KTlSnSe2 [C2/m] by r2SCAN+rVV10 => electron mass parallel to the b-axis 0.27 m0, m_e* at 8° from c 0.31 m0, m_e* (8° from a*) 1.9 m0
LaAl3AmO7 [No. 4] by r2SCAN => electron effective mass m_e* at 27° to [10−1] 0.61 m0, effective electron mass m*_e (⊥ to that direction) 0.57 m0